PbHfO3 (P4mm) | DFT (r2SCAN) | unit cell volume (5 atoms) 70.69 Å³
Hf2Ni2Ag (P4/mbm) | DFT (r2SCAN) | unit cell volume 160.5 Å³ | number of formula units Z 2
HfW2NbSi4 (Pm) | DFT-PBEsol | unit cell volume (8 atoms) 119.8 Å³ | volume per atom 14.98 Å³
Ti6V4Fe19Si11 (P-4) | DFT (r2SCAN) | unit cell volume 456.4 Å³ | number of formula units Z 1
V4GaAlN2 (P-6m2) | DFT-PBEsol | unit cell volume 91.07 Å³ | number of formula units Z 1 | volume per atom 11.38 Å³
Nb2SSeTe2 (P3m1) | rev-vdW-DF2 | unit cell volume (6 atoms) 140.2 Å³
SbGaSeTe2 (R3m) | DFT (LDA) | unit cell volume (hexagonal axes) 401.1 Å³ | number of formula units Z 3 | volume per atom 26.74 Å³
fluorite CdF2 | r2SCAN, at 300 K with vibrations | unit cell volume 159.6 Å³ | number of formula units Z 4
Ni9Al2As (P4/mmm) | DFT (r2SCAN) | unit cell volume 132.1 Å³ | number of atoms in the cell 12
Sc4AsP2Bi (P2/m) | DFT (r2SCAN) | unit cell volume (Z = 1) 169.0 Å³ | volume per atom 21.12 Å³
Fe5Al4 (I4/mmm) | DFT (r2SCAN) | unit cell volume 232.7 Å³ | number of formula units Z 2 | volume per atom 12.93 Å³
Y2NpPuO8 (P-1) | r2SCAN+U | unit cell volume 152.4 Å³ | number of atoms in the cell 12
Hg3As2O2F8 (P-1) | r2SCAN+rVV10 | unit cell volume 219.0 Å³ | number of formula units Z 1
Ba3OSe2 (P-3m1) | OFR2 | unit cell volume (Z = 1) 177.3 Å³ | volume per atom 29.56 Å³
SbSeBr (P3m1) | PET-OMat-S+D3(BJ) (machine-learned potential) | unit cell volume 88.85 Å³ | number of atoms in the cell 3
Ba4TeSeS2 (P2/m) | r2SCAN+rVV10 | unit cell volume 287.8 Å³ | number of atoms in the cell 8 | volume per atom 35.98 Å³
TaNbGe2Si2 (Amm2) | DFT (LDA) | unit cell volume (12 atoms) 180.9 Å³
Ca2RuO5 (I4/mmm) | DFT (r2SCAN) | unit cell volume 422.1 Å³ | number of formula units Z 4
Li2GeF6 (P-31m) | DFT (r2SCAN) | unit cell volume (9 atoms) 86.58 Å³
Hf3Ge3N8 (Imm2) | MACE-MPA-0+D3(BJ) (machine-learned potential) | unit cell volume 325.3 Å³ | number of formula units Z 2
Hf3NiC (Cmcm) | DFT (r2SCAN) | unit cell volume (Z = 4) 320.4 Å³
C10H7F2NO3S (P-1) | r2SCAN+D3(BJ) | unit cell volume (48 atoms) 525.1 Å³
Pt2CuZn (Fm-3m) | DFT (r2SCAN) | unit cell volume 219.2 Å³ | number of formula units Z 4
GdAcIr3Ga (R3m) | DFT (r2SCAN) | unit cell volume (hexagonal axes, Z = 3) 345.4 Å³